Simulation summary

We ran HSE06 hybrid DFT on Sr2CuN2O8 (C2/m) and found that its unit cell volume (Z = 2) is 336.4 Å³ and its volume per atom is 12.94 Å³.
We ran r2SCAN meta-GGA on monoclinic GaAcN2 (P2_1/c) and found that its unit cell volume is 260.2 Å³ and its number of atoms in the cell is 16.
We ran SevenNet-0 (machine-learned potential) on rhombohedral TiBaO2 (R3m) and found that its volume of the unit cell (hexagonal axes, 12 atoms) is 222.4 Å³.
When monoclinic Sb2FeNiS2 (Pm) is calculated with PET-OMat-S (machine-learned potential), the volume of the unit cell (6 atoms) is 106.0 Å³ and the volume per atom is 17.67 Å³.